Computed values

| Compound | Space group | Theory | Calculated least direct gap with spin-orbit coupling [eV] |
|---|---|---|---|
| Ag2TeSe2S | Cc | r2SCAN+rVV10 | 0.71 |
| RbSbSeS | P-1 | r2SCAN+rVV10 | 1.80 |